PBEsol+D3 gives orthorhombic MgHgTeSe in Pmm2 a conventional cell volume of 116.8 Å³, a number of formula units Z of 1 and a volume per atom of 29.19 Å³.
MACE-MPA-0 (machine-learned potential) predicts that orthorhombic Ga5N2As3 in Imm2 has a conventional cell volume (Z = 2) of 368.5 Å³.
vdW-DF3-opt2 gives cubic KCaIrH6 in F-43m a conventional cell volume (36 atoms) of 414.7 Å³ and a volume per atom of 11.52 Å³.
rMS-RPBEl predicts that orthorhombic In2AlGaNSb3 in Pmm2 has a conventional cell volume (Z = 1) of 215.1 Å³.
r2SCAN gives Th3ZrO8 in Pm-3m a conventional cell volume of 164.8 Å³ and a number of formula units Z of 1.
EAM (force field) gives trigonal Ta3W4Mo2 in P-3m1 a conventional cell volume (9 atoms) of 147.8 Å³ and a volume per atom of 16.43 Å³.
r2SCAN+rVV10 gives monoclinic Y2RhGa3 in Cm a conventional cell volume (Z = 2) of 233.3 Å³.
PBEsol gives trigonal SrMg2As2 in P-3m1 a conventional cell volume of 123.1 Å³ and a number of formula units Z of 1.